DFT results

PET-MAD-S 1.6 (machine-learned potential) predicts that SrCuSb in P63/mmc has a volume of the conventional unit cell of 156.5 Å³ and a number of atoms in the cell of 6. GGA-PBEsol gives half-Heusler HoPdBi a volume of the conventional unit cell (12 atoms) of 294.1 Å³. GGA-PBE predicts that GeSc2Se2Te2 in I-4m2 has a volume of the conventional unit cell of 376.3 Å³ and a number of atoms in the cell of 14. HSE06 hybrid DFT gives Ag2HgGeTe2S2 in C2 a volume of the conventional unit cell of 437.9 Å³ and a number of formula units Z of 2. rev-vdW-DF2 predicts that gallium arsenide (Ga4As) in #215 has a volume of the conventional unit cell (5 atoms) of 110.5 Å³ and a volume per atom of 22.09 Å³. PET-OMAD-S (machine-learned potential) predicts that zinc mercury telluride (ZnHg3Te4) in #38 has a volume of the conventional unit cell of 556.0 Å³ and a number of formula units Z of 2. GGA-PBEsol gives ScZrSnN in P63mc a volume of the conventional unit cell (Z = 2) of 133.1 Å³ and a volume per atom of 16.64 Å³. r2SCAN+rVV10 predicts that Ba2ZnO2Te in #123 has a volume of the conventional unit cell of 131.0 Å³, a number of formula units Z of 1 and a volume per atom of 21.84 Å³. r2SCAN+U+rVV10 gives Li4VBr6F in Cm a volume of the conventional unit cell of 558.7 Å³ and a number of atoms in the cell of 24. r2SCAN meta-GGA predicts that calcium copper germanide (CaCu5Ge2) in #71 has a volume of the conventional unit cell of 246.1 Å³ and a number of formula units Z of 2. EAM (force field) predicts that intermetallic Zr4FeCo in #97 (remark: doubtful: it relaxed to a cell whose proportions differ from the given one's by over 8%) has a volume of the conventional unit cell (12 atoms) of 217.2 Å³. revPBE+D3 predicts that Al5P4Sb in I-4 has a volume of the conventional unit cell of 441.1 Å³ and a number of formula units Z of 2. r2SCAN meta-GGA predicts that ordered Ge0.5Si0.5O2 in #65 has a volume of the conventional unit cell (12 atoms) of 102.3 Å³ and a volume per atom of 8.528 Å³. r2SCAN meta-GGA predicts that Pb2HgSn3S6 in C2/m has a volume of the conventional unit cell of 620.0 Å³, a number of atoms in the cell of 24 and a volume per atom of 25.83 Å³. optPBE-vdW predicts that GaAl2BP4 in #156 has a volume of the conventional unit cell of 150.0 Å³ and a number of atoms in the cell of 8. r2SCAN meta-GGA gives intermetallic Nb4Mo11 in #87 a volume of the conventional unit cell of 486.3 Å³ and a number of atoms in the cell of 30. r2SCAN+rVV10 predicts that Tl2Pb(SeO4)2 in #166 has a volume of the conventional unit cell (hexagonal axes, Z = 3) of 623.6 Å³ and a volume per atom of 15.99 Å³. r2SCAN+U+rVV10 predicts that Cs2Co(CO3)2 in #12 has a volume of the conventional unit cell of 325.8 Å³ and a number of formula units Z of 2. r2SCAN meta-GGA predicts that Mg4SSe2Te in C2 has a volume of the conventional unit cell of 1291 Å³ and a number of atoms in the cell of 48. r2SCAN meta-GGA gives yttrium palladium copper antimonide (Y2Pd4CuSb3) in #115 a volume of the conventional unit cell of 204.9 Å³ and a number of atoms in the cell of 10. r2SCAN+rVV10 gives scandium tin telluride (Sc2SnTe4) in #12 a volume of the conventional unit cell of 445.1 Å³ and a number of formula units Z of 2. r2SCAN meta-GGA gives intermetallic NbPd7 in #12 a volume of the conventional unit cell (Z = 2) of 241.8 Å³. PET-OMat-S (machine-learned potential) predicts that Ba2CuSeO6 in #225 has a volume of the conventional unit cell of 532.4 Å³ and a number of atoms in the cell of 40. MACE-MPA-0 (machine-learned potential) predicts that indium gallium phosphide (InGa3P4) in #160 has a volume of the conventional unit cell (hexagonal axes) of 536.2 Å³ and a number of formula units Z of 3. r2SCAN+U gives manganese oxide (Mn2O3) in #60 a volume of the conventional unit cell of 201.0 Å³ and a number of atoms in the cell of 20. DFT-LDA predicts that Li2AuSn in F-43m has a volume of the conventional unit cell of 258.2 Å³ and a number of formula units Z of 4. DFT-LDA gives Mg2SSe in #115 a volume of the conventional unit cell of 93.99 Å³, a number of formula units Z of 1 and a volume per atom of 23.50 Å³. GGA-PBE predicts that Mg6As2BiSb in #42 has a volume of the conventional unit cell of 1097 Å³, a number of formula units Z of 4 and a volume per atom of 27.42 Å³. r2SCAN meta-GGA gives Ga3AlN2As2 in #8 a volume of the conventional unit cell of 262.6 Å³ and a number of formula units Z of 2. r2SCAN meta-GGA gives WO3 in R3 a volume of the conventional unit cell (hexagonal axes) of 814.6 Å³, a number of atoms in the cell of 48 and a volume per atom of 16.97 Å³. GGA-PBE predicts that intermetallic EuIn2 in #74 has a volume of the conventional unit cell of 344.3 Å³ and a number of formula units Z of 4. r2SCAN meta-GGA gives intermetallic Ca2Pd3 in #71 a volume of the conventional unit cell (Z = 2) of 209.4 Å³ and a volume per atom of 20.94 Å³.